Simulation summary

G0W0+BSE gives rhombohedral double perovskite Ba2BiSbO6 a reflectivity at 589 nm of 15.63 % and a n at 589 nm of 2.308.
DFT-r2SCAN gives LuCuNiGe2 in I-4m2 a reflectivity at 589 nm of 42.61 %, a n at 589 nm of 2.542, an imaginary part of the refractive index at 589 nm of 2.274, a n at 193 nm of 1.704 and an imaginary part of the refractive index at 193 nm of 2.338.
DFT-PBEsol predicts that Hf3Mn2Ag in P4/mmm (at 10 GPa) has a reflectivity at 589 nm of 54.28 %, a n at 589 nm of 3.799, an imaginary part of the refractive index at 589 nm of 3.195, a n at 193 nm of 1.588 and an imaginary part of the refractive index at 193 nm of 2.564.
r2SCAN-L gives AgAuS2 in C2/m a reflectivity at 589 nm of 45.57 %, a n at 589 nm of 2.754, an imaginary part of the refractive index at 589 nm of 2.479, a n at 193 nm of 1.685 and an imaginary part of the refractive index at 193 nm of 2.016.